Simulation summary

When B19 TiNi (Pmma) is calculated with GGA-PBEsol, the volume of the unit cell is 51.97 Å³ and the number of formula units Z is 2. When Ga₃As₂Sb (P3m1) is calculated with RPBE, the cell volume is 163.9 Å³ and the number of formula units Z is 1. When Sc₂HgIn (Fm-3m) is calculated with r²SCAN, the conventional cell volume is 351.5 Å³ and the number of atoms in the cell is 16. When PtCd₂ (Fm-3m) is calculated with PET-OMat-S (machine-learned potential), the unit cell volume (Z = 4) is 270.2 Å³. We ran optB88-vdW on Th (Fm-3m) and found that its volume of the conventional unit cell (4 atoms) is 128.7 Å³ and its volume per atom is 32.16 Å³. When V₆Mo₃TiCr₂ (Immm) is calculated with HSE03, the unit cell volume is 325.1 Å³ and the number of formula units Z is 2. We ran r2SCAN+rVV10 on CrSeCl (P3m1) and found that its unit cell volume is 64.35 Å³, its number of atoms in the cell is 3 and its volume per atom is 21.45 Å³. We ran GFN1-xTB (tight binding) on HfTi₃C₂N₂ (I4/mmm) and found that its volume of the unit cell is 161.2 Å³ and its number of atoms in the cell is 16. When TiGe (P63/mmc) is calculated with r²SCAN, the unit cell volume (4 atoms) is 85.60 Å³ and the volume per atom is 21.40 Å³. We ran r²SCAN on BaLaPd2 (P21/m) and found that its unit-cell volume (8 atoms) is 222.6 Å³. When LiSr2AgP2 (P-6m2) is calculated with r²SCAN, the cell volume V (6 atoms) is 137.3 Å³. When FeCo₄Pt₆Ni (Pmm2) is calculated with GGA-PBEsol, the conventional cell volume is 156.2 Å³ and the number of atoms in the cell is 12. When CsK₂VCl₆ (R3) is calculated with r2SCAN+U+rVV10, the unit cell volume (hexagonal axes, 30 atoms) is 959.1 Å³. When InMn₂Rh₃ (P4/mmm) is calculated with GGA-PBEsol, the volume of the conventional unit cell (Z = 1) is 85.68 Å³. When Zn₄SnGeO₈ (C2/m) is calculated with HSE, the volume of the unit cell (28 atoms) is 311.1 Å³ and the volume per atom is 11.11 Å³. When 2-MnP4 (P-1) is calculated with r²SCAN, the conventional cell volume is 145.0 Å³, the number of formula units Z is 2 and the volume per atom is 14.50 Å³.